DFT results

crystal	symmetry	functional	remark	formation energy [eV/atom]	measured
α-Cu2O7V2	-	r2SCAN+U	-	-1.8	-
potassium thallium tin oxide K2Tl2SnO6	C2/m	r2SCAN	-	-1.4	-
Ge2O6Ti	Cmmm	r2SCAN	-	-2.3	-
Cs2Ge3Cl8	C2/m	r2SCAN+rVV10	-	-1.3	-
C6H18MnN4Se3Sn	P-1	r2SCAN+rVV10	-	-0.3	-
lanthanum molybdenum nitride LaMoN2	P4/mmm	r2SCAN	-	-1.2	-
bismuth rhodium bromide BiRhBr6	C2	PET-OMat-S+D3(BJ) (machine-learned potential)	-	-0.8	-
H6O16S4Yb	P-1	r2SCAN+rVV10	-	-1.5	-
Ba2Fe4CP3	Amm2	r2SCAN	-	-0.6	-
intermetallic PdCu6Au	P-6m2	r2SCAN	-	-0.1	-
ordered Ba0.5Sr0.5Cd2O3	C2/m	SCAN+rVV10	doubtful: it includes the strain energy of another functional's geometry	-1.8	-
Al2CoO8S	Cmmm	MS1	doubtful: it includes the strain energy of another functional's geometry	-1.8	-
strontium copper oxide SrCu2O2	I41/amd	SevenNet-l3i5 (machine-learned potential)	-	-1.4	-
C14 Laves phase Fe2Nb	-	AM05	-	-0.2	formation enthalpy = -14.7 kcal/mol (298 K)
barium titanium oxide Ba2Ti13O22	P21	r2SCAN+U	-	-3.2	-
LaAuZn2In	I-4m2	r2SCAN+D4+SOC	doubtful: it includes the strain energy of another functional's geometry	-0.5	-
aluminum boride AlB2	P6/mmm	r2SCAN	-	0.0	formation enthalpy = -16 kcal/mol (298 K)
strontium palladium plutonium oxide Sr2PdPuO6	R-3	r2SCAN	-	-2.5	-
ordered ScOI0.25Br0.75	Cm	r2SCAN+D3(BJ)	-	-3.1	-
HKO	P21/c	vdW-DF2	-	-1.5	HKO (P21/m): formation enthalpy = -424.7 kJ/mol (298 K)
palladium boride PdB	I41/amd	r2SCAN	-	0.0	-
kagome metal Bi5CsTi3	-	r2SCAN	-	-0.4	-
Ge2LuO7Sc	C2	revTPSS	doubtful: it includes the strain energy of another functional's geometry	-2.6	-
ordered In0.25Ga0.5Al0.25As	Amm2	LDA	-	-0.3	-